{"formula": "rhombohedral AlPSe3", "sg": "R3", "case": "isolated sheet, 4-layer stack", "xc": "PET-OMAD-S+D3(BJ) (machine-learned potential)", "cleaving energy [J m⁻²]": 0.62}